trigonal EuMn2As2 (P-3m1, trigonal)
functional: r2SCAN
remark: not the ground state
magnetic moment per formula unit: 16.36 μB